Calculated properties

TaNb$_5$C$_3$Se$_6$ (No. 8); r²SCAN (remark: doubtful: it includes the strain energy of another functional's geometry); ΔH$_f$: -0.93 eV per atom
TaW$_2$Mo$_5$ (No. 139); HSE06 (remark: doubtful: it includes the strain energy of another functional's geometry); ΔH$_f$: -0.09 eV per atom
C8H19AlCl2N2 (#4); rev-vdW-DF2 (remark: doubtful: it includes the strain energy of another functional's geometry); ΔH$_f$: -0.31 eV per atom
HfTaNb (No. 156); HSE06 (remark: doubtful: it includes the strain energy of another functional's geometry); ΔH$_f$: 0.07 eV per atom
rock-salt niobium(III) nitride; r²SCAN; ΔH$_f$: -1.11 eV per atom [measured: NbN (phase not stated): formation enthalpy = -56.2 kcal/mol, or -1.22 eV/atom (298 K)]
Ca$_2$IrPd$_3$Ga$_4$ (No. 115); r²SCAN; ΔH$_f$: -0.74 eV per atom
SiTe$_2$ (silicon ditelluride) (No. 72); HSE06; ΔH$_f$: -0.11 eV per atom
K$_2$NpGeS$_4$ (No. 10); r2SCAN+rVV10; ΔH$_f$: -1.36 eV per atom
LuMg$_2$AuO$_4$ (No. 164); HSEsol; ΔH$_f$: -2.57 eV per atom
BiFe$_4$SbO$_9$ (No. 26); r2SCAN+U; ΔH$_f$: -1.61 eV per atom
La5Ag3 (P63/mcm); r²SCAN; ΔH$_f$: -0.16 eV per atom
CsNaSn$_2$Br$_6$ (No. 146); r2SCAN+rVV10; ΔH$_f$: -1.24 eV per atom
V$_4$SnC$_2$As (No. 187); r²SCAN; ΔH$_f$: -0.51 eV per atom
SrMg$_2$Ga (No. 63); r²SCAN; ΔH$_f$: -0.28 eV per atom
K$_2$Cu$_2$PaSe$_4$ (No. 12); r2SCAN+rVV10; ΔH$_f$: -1.19 eV per atom
MgZnPbTiO6 (R3); PBEsol; ΔH$_f$: -2.06 eV per atom
W3V2C5 (P-6m2); r²SCAN; ΔH$_f$: -0.22 eV per atom
Cs$_3$Sb$_2$Br$_9$ (caesium antimony bromide) (No. 164); r2SCAN+rVV10; ΔH$_f$: -1.35 eV per atom
Rb$_2$RuO$_2$Cl$_4$ (No. 139); r2SCAN+D3(BJ); ΔH$_f$: -1.47 eV per atom
PbTi$_3$O$_7$ (No. 11); r2SCAN+rVV10; ΔH$_f$: -3.03 eV per atom
SrCaIr$_4$Ge$_4$ (No. 65); HSE06; ΔH$_f$: -0.77 eV per atom
BaAuCdGe$_2$ (No. 119); LAK; ΔH$_f$: -0.41 eV per atom
In$_2$Sn$_{25}$S$_{51}$ (No. 143); HSE06+D3; ΔH$_f$: -0.49 eV per atom
Ba$_4$PtAg (No. 123); r²SCAN; ΔH$_f$: -0.40 eV per atom